Computed values

r²SCAN predicts that YAu2Zn2 (space group I4/mmm) (remark: metallic, and in good metals electrons carry most of the heat) has a K/G of 4.23, a longitudinal sound velocity vL of 3.60 km/s, a transverse speed of sound of 1.53 km/s, a mean sound speed of 1.72 km/s, a TD of 192 K and a minimum phonon thermal conductivity of 0.52 W/mK.